Calculated properties

compound & space group & system & theory & min. optical phonon freq. at Γ (imag. as negative) [1/cm] \\
\hline
rock salt TiC & Fm-3m & +2% [111] uniaxial strain & WC & 517.0 \\